Simulation summary

crystal & symmetry & system & theory & remark & result \\
\hline
Pb$_2$Y$_2$ZnW$_2$O$_{12}$ & R$\bar{3}$, rhombohedral & -0.5% biaxial strain in the (0001) plane & r²SCAN & - & lattice constant a 5.571 Å; c lattice constant 26.69 Å; mass density 8.454 g cm⁻³; average distance from each atom to its closest neighbor 2.029 Å; shortest Pb nearest-neighbour distance 2.515 Å; maximum first-shell Pb–neighbour separation r$_{max}$ 2.552 Å \\
La5Se4S & I4/mmm & - & r2SCAN+rVV10 & - & volume per atom 28 Å3/atom \\
Pd$_3$AgZn$_4$ & Pmmm, orthorhombic & - & r²SCAN & - & plasma frequency ω$_p$ 7.11 eV; √⟨v_F²⟩ 9.85 ×10⁵ m/s; bulk resistivity × electron mean free path 10.3 ×10⁻¹⁶ Ω m²; ω$_p$,min 6.05 eV; maximum plasma frequency 7.75 eV; best-axis ρλ 8.87 ×10⁻¹⁶ Ω m² \\
V$_4$MnAl & P4/mmm, tetragonal & zirconium dopant on a vanadium site (next to 4 Al, 1 Mn and 9 V), 1 in 16 & PBEsol & - & substitution energy E$_{sub}$ 0.5 eV \\
Nb$_2$Ir$_2$InSb & I$\bar{4}$2d, tetragonal & at 600 K & r²SCAN & - & 50% quantile of the κ$_L$-weighted phonon frequency distribution 60 cm⁻¹; 90% quantile of the κ$_L$-weighted phonon frequency distribution 152 cm⁻¹ \\
Cu3MoO3F3 & R3 & - & r²SCAN & - & number of electrons in occupied 2p states per F atom 5.6; fluorine 2p band centre (filled states only, valence band top at zero) -5.73 eV \\
fluorite CaF$_2$ & - & oxygen dopant on a fluorine site paired with the fluorine self-interstitial & HSE06 & O_F–F_i(+1) has rearranged away from the named sites; the host may rearrange around O_F(+1) & binding energy E$_b$ for O$_{\mathrm{F}}$ (q = +1) + F$_{\mathrm{i}}$ (q = 0) -> (O$_{\mathrm{F}}$–F$_{\mathrm{i}}$) (q = +1) (positive if bound) 1.59 eV \\
ZrNiIr$_2$ & P4/mmm, tetragonal & Mössbauer signal from 193Ir nuclei & r²SCAN & - & isomer shift (IS) at the Ir site relative to Ir metal 0.88 mm/s \\